First-principles data

compound & space group & system & functional & theoretical electronic band gap [eV] \\
\hline
TaRhGa & #189 & - & DFT (r2SCAN) & 0.0 \\
PbSnSeTe & #99 & -1.5% uniaxial strain parallel to [001] & DFT (PBEsol) & 0.0 \\
YIn2GaBr6 & R3 & - & r2SCAN+rVV10 & 3.0 \\
Mg3TeSe2 & Immm & +2% biaxial strain in the (010) plane, other dimensions held & DFT (PBEsol) & 0.7 \\
ZnGaON & #26 & - & hybrid DFT (HSE06) & 2.7 \\
Ag6NiF8 & #148 & - & hybrid DFT (HSE06) & 2.1 \\
C16H28N2NiO8 & #2 & - & hybrid DFT (HSE06) & 4.2 \\
YMn2GeSi & #107 & - & DFT (PBEsol) & 0.0 \\